Formula & Symmetry & Theory & Result \\
\hline
monoclinic AgBr$_{5}$FeK & C2/c & hybrid DFT (HSE06) & sizes of the largest moments within atomic spheres (Fe) 3.92 μB; sizes of the largest moments within atomic spheres (Br) 0.13 μB \\
Rb2Sr2UO6 & C2/m & DFT (r2SCAN) & calculated least direct gap 2.60 eV; calculated band gap with spin-orbit coupling 2.26 eV \\